DFT results

Ti₂Pt₄Cu₃ in C2/m, No. 12; DFT-r2SCAN; worst-axis ρ0λ 24.3 ×10⁻¹⁶ Ω m²